Calculated properties

Cs$_2$U$_2$TiS$_6$ (C2/m) by r²SCAN+rVV10 → spin polarisation of current 100 %
Cs$_2$LiNiCl$_6$ (P$\bar{3}$m1) by r²SCAN+U+rVV10 → spin polarisation of current 100 %
Fr$_4$Pa$_3$Si$_4$O$_{17}$ (C2/m) by DFT-r2SCAN → spin polarisation of current 100 %
Rb$_4$LiCe$_3$Se$_8$ (R$\bar{3}$m) by r²SCAN+rVV10 → spin polarisation of current 100 %